Simulation summary

crystal  symmetry  theory  colour CIELAB (L*)  colour CIELAB (a*)  colour CIELAB (b*)  colour CIELAB (C*)
CaHf₄Rh₅  P4/mmm  r²SCAN  69  9  7  12
Ca₄CuZn  P4/mmm  r²SCAN  88  -6  22  22
Zr3NiPt2Zn3  P-62m  r²SCAN  81  0.00  4  4
YScGe  P6̄2m  r²SCAN  73  -1  0.00  1
Ni3PtN  Pm-3m  r²SCAN  76  3  7  8
V₄ZnAl  P4/mmm  r²SCAN  79  1  -2  2
La₃ScIn₄  P4/mmm  r²SCAN  81  -1  2  2
HfTiCoNi  F4̄3m  r²SCAN  73  0.00  1  1